First-principles data

Compound; Symmetry; Theory; Remark; Result; experimental value
B4C (boron carbide); No. 8; HSE; -; "300 K lattice thermal conductivity (LTC) along a from the Peierls–Boltzmann equation using HSE06 168.09 W/(m·K); b-axis lattice thermal conductivity at 300 K (HSE06, phonon BTE) 173.60 W/(m·K); lattice thermal cond. κ_latt ∥ c (T = 300 K, HSE06, Boltzmann eq.) 171.93 W/(m·K); thermal-conductivity-weighted median phonon mean free path at 300 K from HSE06 BTE calculations 458.2 nm; average isotopically pure lattice thermal conductivity at 300 K (BTE, HSE06) 201.87 W/(m·K); HSE06-BTE ratio of four-phonon to total scattering for heat-conducting modes at T = 300 K 0.9 %"; "B4C (B4C type, R-3m): thermal conductivity 27 W/(m K); B4C (R-3m): thermal conductivity 29 W/(m K) (ceramic, hot pressed)"
MgBeTe2; I-42d; HSE; -; "300 K lattice thermal conductivity (LTC) along a from the Peierls–Boltzmann equation using HSE06 17.03 W/(m·K); b-axis lattice thermal conductivity at 300 K (HSE06, phonon BTE) 17.03 W/(m·K); lattice thermal cond. κ_latt ∥ c (T = 300 K, HSE06, Boltzmann eq.) 14.85 W/(m·K); thermal-conductivity-weighted median phonon mean free path at 300 K from HSE06 BTE calculations 101.9 nm; average isotopically pure lattice thermal conductivity at 300 K (BTE, HSE06) 18.69 W/(m·K); HSE06-BTE ratio of four-phonon to total scattering for heat-conducting modes at T = 300 K 13.4 %"; -
V3Ca5O13; No. 176; HSE; without scattering by spins; "300 K lattice thermal conductivity (LTC) along a from the Peierls–Boltzmann equation using HSE06 1.85 W/(m·K); b-axis lattice thermal conductivity at 300 K (HSE06, phonon BTE) 1.85 W/(m·K); lattice thermal cond. κ_latt ∥ c (T = 300 K, HSE06, Boltzmann eq.) 2.18 W/(m·K); average isotopically pure lattice thermal conductivity at 300 K (BTE, HSE06) 1.98 W/(m·K); largest principal value of the lattice thermal conductivity tensor at 300 K (HSE06, phonon BTE) 2.18 W/(m·K)"; -
fergusonite YNbO4; C2/c; HSE; -; "300 K lattice thermal conductivity (LTC) along a from the Peierls–Boltzmann equation using HSE06 5.29 W/(m·K); b-axis lattice thermal conductivity at 300 K (HSE06, phonon BTE) 3.78 W/(m·K); lattice thermal cond. κ_latt ∥ c (T = 300 K, HSE06, Boltzmann eq.) 5.35 W/(m·K); thermal-conductivity-weighted median phonon mean free path at 300 K from HSE06 BTE calculations 12.4 nm; average isotopically pure lattice thermal conductivity at 300 K (BTE, HSE06) 4.80 W/(m·K); HSE06-BTE ratio of four-phonon to total scattering for heat-conducting modes at T = 300 K 7.7 %"; -